First-principles data

Within r2SCAN+U, Mn2TiO4 (space group P4322) is found to have a u_rms of Mn along c at 298 K of 0.085 angstrom, an rms vibrational amplitude of manganese in a direction perpendicular to c at 298 K of 0.081 angstrom, a u_rms of Ti along c at 298 K of 0.074 angstrom, an rms vibrational amplitude of titanium in a direction perpendicular to c at 298 K of 0.073 angstrom, a u_rms of O along c at 298 K of 0.081 angstrom and an rms vibrational amplitude of oxygen in a direction perpendicular to c at 298 K of 0.079 angstrom.
Within DFT-r2SCAN, orthorhombic RbBe₂PH₂ (space group No. 63) is found to have a square root of the a-axis mean-square displacement of P at 298 K of 0.129 angstrom, a √⟨u_b²⟩ of P at 298 K of 0.106 angstrom, a u_rms of P along c at 298 K of 0.105 angstrom, a square root of the a-axis mean-square displacement of H at 298 K of 0.164 angstrom, a √⟨u_b²⟩ of H at 298 K of 0.199 angstrom and a u_rms of H along c at 298 K of 0.146 angstrom.
monoclinic Ba₆PdSe₅ (space group No. 12) was studied in r2SCAN+rVV10, where its square root of the a-axis mean-square displacement of Se at 298 K equals 0.110 angstrom, its √⟨u_b²⟩ of Se at 298 K equals 0.110 angstrom and its u_rms of Se along c at 298 K equals 0.110 angstrom.
K-dawsonite (KAl(CO₃)(OH)₂) was studied in DFT-r2SCAN, where its square root of the a-axis mean-square displacement of O at 298 K equals 0.159 angstrom, its √⟨u_b²⟩ of O at 298 K equals 0.099 angstrom and its u_rms of O along c at 298 K equals 0.101 angstrom.
Within DFT-r2SCAN, V3GeC (space group Cmcm) is found to have a square root of the a-axis mean-square displacement of V at 298 K of 0.057 angstrom, a √⟨u_b²⟩ of V at 298 K of 0.071 angstrom, a u_rms of V along c at 298 K of 0.061 angstrom, a square root of the a-axis mean-square displacement of Ge at 298 K of 0.064 angstrom, a √⟨u_b²⟩ of Ge at 298 K of 0.063 angstrom and a u_rms of Ge along c at 298 K of 0.060 angstrom.
trigonal ordered Mg₀.₅Zn₀.₅Se₀.₅S₀.₅ (space group No. 156) was studied in DFT-r2SCAN, where its u_rms of S along c at 298 K equals 0.103 angstrom and its rms vibrational amplitude of sulfur in a direction perpendicular to c at 298 K equals 0.104 angstrom.
Within DFT-r2SCAN, rhombohedral CuZrNS (space group No. 166) is found to have a u_rms of S along c at 298 K of 0.076 angstrom and an rms vibrational amplitude of sulfur in a direction perpendicular to c at 298 K of 0.087 angstrom.
SrBiCuS3 (space group P21/m) was studied in DFT-r2SCAN, where its square root of the a-axis mean-square displacement of Cu at 298 K equals 0.144 angstrom, its √⟨u_b²⟩ of Cu at 298 K equals 0.147 angstrom, its u_rms of Cu along c at 298 K equals 0.128 angstrom, its square root of the a-axis mean-square displacement of S at 298 K equals 0.105 angstrom, its √⟨u_b²⟩ of S at 298 K equals 0.096 angstrom and its u_rms of S along c at 298 K equals 0.105 angstrom.
Within DFT-r2SCAN, tetragonal RhSnSbO₆ (space group No. 102) is found to have a u_rms of Rh along c at 298 K of 0.044 angstrom, an rms vibrational amplitude of rhodium in a direction perpendicular to c at 298 K of 0.049 angstrom, a u_rms of Sn along c at 298 K of 0.047 angstrom, an rms vibrational amplitude of tin in a direction perpendicular to c at 298 K of 0.055 angstrom, a u_rms of Sb along c at 298 K of 0.045 angstrom and an rms vibrational amplitude of antimony in a direction perpendicular to c at 298 K of 0.052 angstrom.
Within DFT-r2SCAN, monoclinic Sr₂CrPaS₆ (space group No. 14) is found to have a square root of the a-axis mean-square displacement of Sr at 298 K of 0.114 angstrom, a √⟨u_b²⟩ of Sr at 298 K of 0.105 angstrom, a u_rms of Sr along c at 298 K of 0.113 angstrom, a square root of the a-axis mean-square displacement of Cr at 298 K of 0.079 angstrom, a √⟨u_b²⟩ of Cr at 298 K of 0.077 angstrom and a u_rms of Cr along c at 298 K of 0.077 angstrom.
orthorhombic InBF₄ (space group No. 62) was studied in DFT-r2SCAN, where its square root of the a-axis mean-square displacement of F at 298 K equals 0.279 angstrom, its √⟨u_b²⟩ of F at 298 K equals 0.262 angstrom and its u_rms of F along c at 298 K equals 0.273 angstrom.
Within r2SCAN+rVV10, orthorhombic LiSrBi (space group No. 62) is found to have a square root of the a-axis mean-square displacement of Bi at 298 K of 0.103 angstrom, a √⟨u_b²⟩ of Bi at 298 K of 0.094 angstrom and a u_rms of Bi along c at 298 K of 0.104 angstrom.
monoclinic BaCaCrF₇ (space group No. 13) was studied in r2SCAN+U, where its square root of the a-axis mean-square displacement of Cr at 298 K equals 0.081 angstrom, its √⟨u_b²⟩ of Cr at 298 K equals 0.083 angstrom, its u_rms of Cr along c at 298 K equals 0.077 angstrom, its square root of the a-axis mean-square displacement of F at 298 K equals 0.117 angstrom, its √⟨u_b²⟩ of F at 298 K equals 0.119 angstrom and its u_rms of F along c at 298 K equals 0.116 angstrom.
Within DFT-r2SCAN, MnIn4SnS8 (space group R3m) is found to have a u_rms of Mn along c at 298 K of 0.102 angstrom, an rms vibrational amplitude of manganese in a direction perpendicular to c at 298 K of 0.118 angstrom, a u_rms of In along c at 298 K of 0.124 angstrom, an rms vibrational amplitude of indium in a direction perpendicular to c at 298 K of 0.105 angstrom, a u_rms of Sn along c at 298 K of 0.111 angstrom and an rms vibrational amplitude of tin in a direction perpendicular to c at 298 K of 0.099 angstrom.
Within DFT-r2SCAN, trigonal CaGeIrO₆ (space group No. 163) is found to have a u_rms of Ca along c at 298 K of 0.073 angstrom, an rms vibrational amplitude of calcium in a direction perpendicular to c at 298 K of 0.086 angstrom, a u_rms of Ge along c at 298 K of 0.078 angstrom, an rms vibrational amplitude of germanium in a direction perpendicular to c at 298 K of 0.061 angstrom, a u_rms of Ir along c at 298 K of 0.072 angstrom and an rms vibrational amplitude of iridium in a direction perpendicular to c at 298 K of 0.055 angstrom.
Within DFT-r2SCAN, orthorhombic BaNb₂O₆ (space group No. 20) is found to have a square root of the a-axis mean-square displacement of Ba at 298 K of 0.081 angstrom, a √⟨u_b²⟩ of Ba at 298 K of 0.104 angstrom, a u_rms of Ba along c at 298 K of 0.107 angstrom, a square root of the a-axis mean-square displacement of Nb at 298 K of 0.065 angstrom, a √⟨u_b²⟩ of Nb at 298 K of 0.067 angstrom and a u_rms of Nb along c at 298 K of 0.073 angstrom.
Within DFT-r2SCAN, monoclinic Rb₃VO(CO₃)(O₂)₂ (space group No. 8) is found to have a square root of the a-axis mean-square displacement of C at 298 K of 0.121 angstrom, a √⟨u_b²⟩ of C at 298 K of 0.127 angstrom, a u_rms of C along c at 298 K of 0.125 angstrom, a square root of the a-axis mean-square displacement of O at 298 K of 0.148 angstrom, a √⟨u_b²⟩ of O at 298 K of 0.154 angstrom and a u_rms of O along c at 298 K of 0.144 angstrom.
Within r2SCAN+U, CuCoO3 (space group R-3) is found to have a u_rms of Cu along c at 298 K of 0.056 angstrom, an rms vibrational amplitude of copper in a direction perpendicular to c at 298 K of 0.054 angstrom, a u_rms of Co along c at 298 K of 0.050 angstrom, an rms vibrational amplitude of cobalt in a direction perpendicular to c at 298 K of 0.048 angstrom, a u_rms of O along c at 298 K of 0.064 angstrom and an rms vibrational amplitude of oxygen in a direction perpendicular to c at 298 K of 0.061 angstrom.
tetragonal CaHf(AsO₄)₂ (space group No. 119) was studied in DFT-r2SCAN, where its u_rms of Ca along c at 298 K equals 0.064 angstrom, its rms vibrational amplitude of calcium in a direction perpendicular to c at 298 K equals 0.071 angstrom, its u_rms of Hf along c at 298 K equals 0.053 angstrom, its rms vibrational amplitude of hafnium in a direction perpendicular to c at 298 K equals 0.066 angstrom, its u_rms of As along c at 298 K equals 0.051 angstrom and its rms vibrational amplitude of arsenic in a direction perpendicular to c at 298 K equals 0.065 angstrom.
Within DFT-r2SCAN, triclinic Ca₂TiSnSi₂O₁₀ (space group No. 2) is found to have a square root of the a-axis mean-square displacement of O at 298 K of 0.078 angstrom, a √⟨u_b²⟩ of O at 298 K of 0.078 angstrom and a u_rms of O along c at 298 K of 0.086 angstrom.
Within r2SCAN+U, orthorhombic Ba₂YCr₃O₇ (space group No. 47) is found to have a square root of the a-axis mean-square displacement of Cr at 298 K of 0.067 angstrom, a √⟨u_b²⟩ of Cr at 298 K of 0.054 angstrom, a u_rms of Cr along c at 298 K of 0.063 angstrom, a square root of the a-axis mean-square displacement of O at 298 K of 0.085 angstrom, a √⟨u_b²⟩ of O at 298 K of 0.074 angstrom and a u_rms of O along c at 298 K of 0.080 angstrom.
Within DFT-r2SCAN, trigonal PdSnF₆ (space group No. 163) is found to have a u_rms of Pd along c at 298 K of 0.086 angstrom, an rms vibrational amplitude of palladium in a direction perpendicular to c at 298 K of 0.092 angstrom, a u_rms of Sn along c at 298 K of 0.080 angstrom, an rms vibrational amplitude of tin in a direction perpendicular to c at 298 K of 0.087 angstrom, a u_rms of F along c at 298 K of 0.127 angstrom and an rms vibrational amplitude of fluorine in a direction perpendicular to c at 298 K of 0.119 angstrom.
Within DFT-r2SCAN, SrO3 (space group Aea2) is found to have a square root of the a-axis mean-square displacement of Sr at 298 K of 0.123 angstrom, a √⟨u_b²⟩ of Sr at 298 K of 0.107 angstrom, a u_rms of Sr along c at 298 K of 0.104 angstrom, a square root of the a-axis mean-square displacement of O at 298 K of 0.139 angstrom, a √⟨u_b²⟩ of O at 298 K of 0.125 angstrom and a u_rms of O along c at 298 K of 0.121 angstrom.
monoclinic ordered Sr₀.₅Ca₁.₅CuO₃ (space group No. 8) was studied in DFT-r2SCAN, where its square root of the a-axis mean-square displacement of Cu at 298 K equals 0.064 angstrom, its √⟨u_b²⟩ of Cu at 298 K equals 0.057 angstrom, its u_rms of Cu along c at 298 K equals 0.082 angstrom, its square root of the a-axis mean-square displacement of O at 298 K equals 0.076 angstrom, its √⟨u_b²⟩ of O at 298 K equals 0.078 angstrom and its u_rms of O along c at 298 K equals 0.097 angstrom.
hexagonal antiperovskite Ba₃BiN was studied in r2SCAN+rVV10, where its u_rms of Ba along c at 298 K equals 0.146 angstrom, its rms vibrational amplitude of barium in a direction perpendicular to c at 298 K equals 0.123 angstrom, its u_rms of Bi along c at 298 K equals 0.137 angstrom, its rms vibrational amplitude of bismuth in a direction perpendicular to c at 298 K equals 0.116 angstrom, its u_rms of N along c at 298 K equals 0.108 angstrom and its rms vibrational amplitude of nitrogen in a direction perpendicular to c at 298 K equals 0.121 angstrom.
orthorhombic BaYCuS₃ (space group No. 63) was studied in DFT-r2SCAN, where its square root of the a-axis mean-square displacement of Cu at 298 K equals 0.125 angstrom, its √⟨u_b²⟩ of Cu at 298 K equals 0.114 angstrom, its u_rms of Cu along c at 298 K equals 0.105 angstrom, its square root of the a-axis mean-square displacement of S at 298 K equals 0.087 angstrom, its √⟨u_b²⟩ of S at 298 K equals 0.093 angstrom and its u_rms of S along c at 298 K equals 0.093 angstrom.
Within DFT-r2SCAN, orthorhombic Li₃AuS₂ (space group No. 72) is found to have a square root of the a-axis mean-square displacement of S at 298 K of 0.105 angstrom, a √⟨u_b²⟩ of S at 298 K of 0.107 angstrom and a u_rms of S along c at 298 K of 0.108 angstrom.
monoclinic Ag₂CO₃ (space group No. 11) was studied in DFT-r2SCAN, where its square root of the a-axis mean-square displacement of O at 298 K equals 0.161 angstrom, its √⟨u_b²⟩ of O at 298 K equals 0.109 angstrom and its u_rms of O along c at 298 K equals 0.132 angstrom.
NiIn2SnO6 (space group R3) was studied in r2SCAN+U, where its u_rms of Ni along c at 298 K equals 0.071 angstrom, its rms vibrational amplitude of nickel in a direction perpendicular to c at 298 K equals 0.065 angstrom, its u_rms of In along c at 298 K equals 0.069 angstrom, its rms vibrational amplitude of indium in a direction perpendicular to c at 298 K equals 0.062 angstrom, its u_rms of Sn along c at 298 K equals 0.061 angstrom and its rms vibrational amplitude of tin in a direction perpendicular to c at 298 K equals 0.057 angstrom.
orthorhombic BaCu₂CoSe₄ (space group No. 40) was studied in DFT-r2SCAN, where its square root of the a-axis mean-square displacement of Ba at 298 K equals 0.119 angstrom, its √⟨u_b²⟩ of Ba at 298 K equals 0.111 angstrom, its u_rms of Ba along c at 298 K equals 0.138 angstrom, its square root of the a-axis mean-square displacement of Cu at 298 K equals 0.114 angstrom, its √⟨u_b²⟩ of Cu at 298 K equals 0.129 angstrom and its u_rms of Cu along c at 298 K equals 0.126 angstrom.
monoclinic AgCdGaTe₃ (space group No. 8) was studied in r2SCAN+rVV10, where its square root of the a-axis mean-square displacement of Ag at 298 K equals 0.177 angstrom, its √⟨u_b²⟩ of Ag at 298 K equals 0.192 angstrom, its u_rms of Ag along c at 298 K equals 0.178 angstrom, its square root of the a-axis mean-square displacement of Cd at 298 K equals 0.158 angstrom, its √⟨u_b²⟩ of Cd at 298 K equals 0.165 angstrom and its u_rms of Cd along c at 298 K equals 0.155 angstrom.
tetragonal HoBi₂O₄I (space group No. 123) was studied in DFT-r2SCAN, where its u_rms of I along c at 298 K equals 0.131 angstrom and its rms vibrational amplitude of iodine in a direction perpendicular to c at 298 K equals 0.106 angstrom.